Crystal, Space group, Method, Result
InNbO2Te2, No. 4, PET-OMat-S (machine-learned potential), unit cell volume 275.7 Å³; number of atoms in the cell 12
TlYCl4, No. 15, r2SCAN+rVV10, unit cell volume 728.2 Å³; number of atoms in the cell 24
Dy5Si3C, P63/mcm, r2SCAN, unit cell volume (18 atoms) 396.0 Å³
Ti3Ru4Sb, No. 166, r2SCAN, "unit cell volume (hexagonal axes, 24 atoms) 356.8 Å³"
HfPtNiCu, No. 216, HSE06, unit cell volume (16 atoms) 236.7 Å³
Cd2Mn2SeTe3, No. 156, r2SCAN, unit cell volume 203.7 Å³; number of atoms in the cell 8
AlSbF6, No. 12, r2SCAN, unit cell volume 234.1 Å³; number of atoms in the cell 16
Nb2P5, No. 62, PBE, unit cell volume (Z = 4) 448.0 Å³